compound  symmetry  theory  bulk resistivity at room temperature [μΩ-cm]
cubic Hf1 N1 Zr3  Pm$\bar{3}$m  PBEsol with spin–orbit coupling  27